{"compound": "Ra2AuInO4", "space_group": "#123", "method": "r2SCAN meta-GGA", "conduction-band effective mass parallel to the ab plane [m₀]": 0.34, "electron effective mass me* along the c direction [m₀]": 0.21}
{"compound": "Y(SeH)Se", "space_group": "Pmn21", "method": "r²SCAN+rVV10", "electron effective mass me* along the c direction [m₀]": 0.58, "electron m* (∥ a) [m₀]": 0.93, "electron m* (∥ b) [m₀]": 3.0}
{"compound": "C10H6F3LiN6", "space_group": "P-1", "method": "r²SCAN+rVV10", "electron mass 3° off the a-axis [m₀]": 11, "electron effective mass at 16° from the c axis [m₀]": 49}
{"compound": "CaHfO3", "space_group": "R-3c", "method": "r2SCAN meta-GGA", "conduction-band effective mass parallel to the ab plane [m₀]": 0.69, "electron effective mass me* along the c direction [m₀]": 0.77}